First-principles data

CeRh2 (Fd-3m)
functional: r²SCAN
unit cell volume: 432.0 Å³
number of formula units Z: 8

CeHCl2 (P63/mmc)
functional: r²SCAN+D3(BJ)
remark: doubtful: the cell isn't fully relaxed
cell volume (8 atoms): 175.1 Å³

Ba2CuZnSb2F14 (C2/c)
functional: r²SCAN
volume of the unit cell (80 atoms): 1219 Å³

Rh3Te4 (C2/m)
functional: LDA
volume of the conventional unit cell: 299.0 Å³
number of atoms in the cell: 14
volume per atom: 21.36 Å³

P2SSe2 (C2/m)
functional: rVV10
unit cell volume: 456.1 Å³
number of formula units Z: 4

AlSiS (C2/m)
functional: optPBE-vdW
unit cell volume (12 atoms): 265.7 Å³

W2IrRh3Al2 (Fmm2)
functional: PET-OMAD-S (machine-learned potential)
unit cell volume: 443.3 Å³
number of formula units Z: 4

CsYIn2I6 (R3)
functional: GGA-PBEsol
unit-cell volume (hexagonal axes, 30 atoms): 1401 Å³

Pb7S2Se3Te2 (R3m)
functional: HSE12s
volume of the conventional unit cell (hexagonal axes): 1654 Å³
number of formula units Z: 3

DyCo3B2 (P6/mmm)
functional: r²SCAN
unit-cell volume (6 atoms): 63.90 Å³

U2Cu4Sb5 (I4/mmm)
functional: GGA-PBEsol
volume of the conventional unit cell: 445.4 Å³
number of formula units Z: 2
volume per atom: 20.25 Å³

Ba2TiSnO6 (Fm-3m)
functional: GGA-PBE
unit cell volume (Z = 4): 551.7 Å³
volume per atom: 13.79 Å³